monoclinic Sn$_{2}$AsTe (space group P2/m, monoclinic) / RPBE (remark: on (001)) / potential of zero charge in RPBE 0.08 V / double layer's capacitance in RPBE 14.1 μF/cm²